{"compound": "monoclinic Cl5KMnSn", "space_group": "No. 15", "method": "r²SCAN+U+rVV10", "DOS effective mass m_d* of the conduction band [m₀]": 3.0, "N_c at 300 K [per cm³]": 1.3e+20, "CB1–CB2 separation within the CBM spin channel [eV]": 0.12, "hole mass [m₀]": 1.7, "density-of-states mass m_d* for holes [m₀]": 2.4, "N_v at 300 K [per cm³]": 9.4e+19}
{"compound": "monoclinic gallium niobate", "space_group": "No. 12", "method": "AK13", "calculated lowest direct bandgap [eV]": 4.228}